DFT results

With DFT-PBE, we obtain for O4 Si1 Sn1 in Cmmm, No. 65 a cell volume V of 123.6 Å³ and a number of atoms in the cell of 12. Calculations on Be1 K1 O4 V1 in I-4, No. 82 with DFT (r2SCAN) yield a cell volume V (Z = 2) of 209.4 Å³. With DFT-PBE, we obtain for Nb1 Ru4 Ta3 in I4/mmm, No. 139 a cell volume V of 256.7 Å³, a number of formula units Z of 2 and a volume per atom of 16.05 Å³. Calculations on antiperovskite La3AlN in Pm-3m, No. 221 with DFT (r2SCAN) yield a cell volume V of 132.7 Å³, a number of atoms in the cell of 5 and a volume per atom of 26.54 Å³. Calculations on monticellite (CaMgSiO4) in Pnma, No. 62 with HSE06+D3 yield a cell volume V of 331.0 Å³ and a number of formula units Z of 4. With DFT-PBEsol, we obtain for Ge1 Mg1 N2 in R3m, No. 160 a cell volume V (hexagonal axes) of 143.7 Å³ and a number of atoms in the cell of 12. With DFT (r2SCAN), we obtain for As1 Lu1 Pt5 in P4/mmm, No. 123 a cell volume V of 117.3 Å³ and a number of atoms in the cell of 7. With PET-MAD-S 1.6 (machine-learned potential), we obtain for Ca1 Po4 Tl2 in I4/mmm, No. 139 a cell volume V (14 atoms) of 515.3 Å³. With DFT (r2SCAN), we obtain for Ag1 Bi1 Cs4 Se1 in R3m, No. 160 a cell volume V (hexagonal axes, 21 atoms) of 1067 Å³ and a volume per atom of 50.81 Å³. With DFT (r2SCAN), we obtain for Ge1 Os1 in P213, No. 198 a cell volume V of 117.9 Å³, a number of formula units Z of 4 and a volume per atom of 14.74 Å³. With PET-OMat-S+D3(BJ) (machine-learned potential), we obtain for Cd1 Hg4 Te5 in I-4m2, No. 119 a cell volume V of 701.7 Å³ and a number of atoms in the cell of 20. Calculations on O4 Pb1 U1 in Pbcm, No. 57 with hybrid DFT (HSE06) yield a cell volume V (Z = 4) of 367.9 Å³ and a volume per atom of 15.33 Å³. Calculations on Ge3 Hf1 Mg1 O9 in R-3, No. 148 with DFT (r2SCAN) yield a cell volume V (hexagonal axes, Z = 12) of 1697 Å³. Calculations on Bi3 Ga3 In1 P1 in Amm2, No. 38 with DFT-PBEsol yield a cell volume V of 478.4 Å³ and a number of formula units Z of 2. Calculations on Mg8 Pd1 in I4/mmm, No. 139 with r2SCAN+rVV10 yield a cell volume V of 367.7 Å³ and a number of atoms in the cell of 18. With DFT-PBEsol, we obtain for Hg3Zn2Se2Te3 in R3m a cell volume V (hexagonal axes) of 885.9 Å³ and a number of atoms in the cell of 30. Calculations on Ca2 Pd1 in I4/mcm, No. 140 with PET-OMat-S (machine-learned potential) yield a cell volume V (12 atoms) of 331.9 Å³. Calculations on C1 I2 Y2 in R-3m, No. 166 with HSE06+D3 yield a cell volume V (hexagonal axes, 15 atoms) of 407.6 Å³. With PET-OMAD-S (machine-learned potential), we obtain for ZrTi2SiO8 in Cmmm a cell volume V (Z = 2) of 245.3 Å³ and a volume per atom of 10.22 Å³. Calculations on Ti1 W3 in Immm, No. 71 with DFT (r2SCAN) yield a cell volume V of 126.5 Å³ and a number of atoms in the cell of 8. Calculations on Bi2 Ca1 Mn2 in P-3m1, No. 164 with DFT (r2SCAN) (remark: not the ground state) yield a cell volume V of 145.6 Å³ and a number of atoms in the cell of 5. With DFT (r2SCAN), we obtain for Ge2 Mg1 Pr2 in P4/mbm, No. 127 a cell volume V of 250.0 Å³ and a number of atoms in the cell of 10. Calculations on MnSeO4 in Cmcm with MACE-MPA-0 (machine-learned potential) (remark: not the ground state) yield a cell volume V of 340.9 Å³ and a number of formula units Z of 4. With hybrid DFT (HSE06), we obtain for corundum-type Mg4Nb2O9 a cell volume V of 321.6 Å³, a number of atoms in the cell of 30 and a volume per atom of 10.72 Å³. Calculations on Co1 Ni4 Pt1 Si6 in Pmm2, No. 25 with DFT-PBEsol yield a cell volume V of 141.3 Å³ and a number of atoms in the cell of 12. Calculations on O6 Pb2 Si1 Ti1 in Fm-3m, No. 225 with DFT-PBE yield a cell volume V of 460.7 Å³ and a number of formula units Z of 4. With DFT (r2SCAN), we obtain for Hf1 Nb2 S1 in P4/nmm, No. 129 a cell volume V of 146.9 Å³ and a number of formula units Z of 2. Calculations on O6 Se2 Ti1 in Pa-3, No. 205 with hybrid DFT (HSE06) yield a cell volume V (36 atoms) of 544.7 Å³ and a volume per atom of 15.13 Å³. With PBE+D3(BJ), we obtain for In1 S3 Sb1 in C2/m, No. 12 a cell volume V of 454.3 Å³ and a number of atoms in the cell of 20. Calculations on RhSbSe in P213 with r2SCAN+D4 yield a cell volume V of 238.3 Å³ and a number of atoms in the cell of 12. With DFT (r2SCAN), we obtain for Ga1 N2 Sc1 in Pmmn, No. 59 a cell volume V of 83.26 Å³ and a number of formula units Z of 2. Calculations on Au2 K3 Na1 P2 in Pm, No. 6 with r2SCAN+rVV10 yield a cell volume V (8 atoms) of 207.3 Å³ and a volume per atom of 25.91 Å³.